Task: estimate the the study of a defect (r2SCAN, along one configuration coordinate) result for the N(O) defect in Cd2BeO3 (Cmc21, #36).
Answer: defect's Huang-Rhys factor 11.2 and room-temperature width of the acceptor's emission band 0.45 eV